Compound; Symmetry; Functional; vib. entropy (50 K) [J/(mol K)]; vib. entropy (100 K) [J/(mol K)]; vib. entropy (200 K) [J/(mol K)]; vib. entropy (298 K) [J/(mol K)]; vib. entropy (600 K) [J/(mol K)]; vib. entropy (1000 K) [J/(mol K)]
CrSe2; P6_3/mmc; r²SCAN+rVV10; 8.1; 29.1; 66.6; 93.0; 143.4; 180.9